* Zn3CsF9 (P6/mmm): r2SCAN states at the Fermi level 0.36 per eV per atom
* CsKH2 (R3m): PBEsol hole mass (harmonic mean over directions) 0.778 m_e, shear modulus (Hill average) 8.08 GPa, Young's modulus (Hill average) 19.92 GPa, elastic constant C11 22.54 GPa, elastic constant C12 8.50 GPa
* Sn2SrO3 (Pcca): r2SCAN+rVV10 calculated band gap 2.3 eV
* tetragonal potassium azide: LDA static dielectric constant 5 [observed: static permittivity = 6.9]
* Ni3Tl2S2 (R-3m): r2SCAN interband ε2 (0.5 eV) 46, interband ε2 (0.75 eV) 25, interband ε2 (1 eV) 20, interband ε2 (1.25 eV) 19, interband ε2 (1.5 eV) 18, interband ε2 (2 eV) 12
* Sn2HgZnCu4Se6Te2 (Cm): r2SCAN formation energy -0.3 eV/atom
* tellurantimony (antimony telluride): r2SCAN+D3 formation energy -0.1 eV/atom [observed: formation enthalpy = -56.5 kJ/mol (rhombohedral, 298 K)]
* SrCaCdAs2 (Cmc21): r2SCAN+rVV10 formation energy -1.2 eV/atom
* La4YSn3 (I4/mcm): r2SCAN shear modulus 19.8 GPa, Young's modulus 52.6 GPa, Poisson ratio 0.33, density 6.51 g/cm³, hydrostatic bulk modulus 49.7 GPa, universal anisotropy index 0.80
* Al2AgLa2 (C2/m): r2SCAN absorption of a small sphere in water (400 to 700 nm) 20 μm²/μm³, absorption of a small sphere in water (700 to 1350 nm) 5.6 μm²/μm³
* PbI2 on Mo0.25W0.75Se2: HSE06 with r2SCAN's spin-orbit shift calculated lower sheet's gap 1.74 eV, calculated upper sheet's gap 2.54 eV
* CaBaSi (Pnma), positive charge carriers (holes): HSE06 with spin–orbit coupling Seebeck coefficient at 900 K (doping 1e+18 per cm³) -160 μV/K, Seebeck coefficient at 900 K (doping 1e+19 per cm³) 388 μV/K, Seebeck coefficient at 900 K (doping 1e+20 per cm³) 347 μV/K, Seebeck coefficient at 900 K (doping 1e+21 per cm³) 167 μV/K
* Mg2In2Te5 (P-3m1): r2SCAN+rVV10 shear modulus 15 GPa, Young's modulus 38 GPa
* AuCoSrP (P4/nmm): r2SCAN states at Fermi level with spin-orbit coupling 0.52 per eV per atom
* cubic VH2(111)/4H SiC(10-10) stack: r2SCAN+rVV10 shortest distance across 2.05 Å, interface dipole -0.160 eV
* PuBrF (P4/nmm): r2SCAN+U states at the Fermi level per eV per atom of its element (Pu 6d) 0.009, states at the Fermi level per eV per atom of its element (Pu 5f) 0.43, states at the Fermi level per eV per atom of its element (Br 4p) 0.004, states at the Fermi level per eV per atom of its element (F 2p) 0.002